First-principles data

Formula	Symmetry	Functional	Cell volume [Å³]	Number of atoms in the cell
ScAlN2	P4mm	DFT-r2SCAN	119.8	12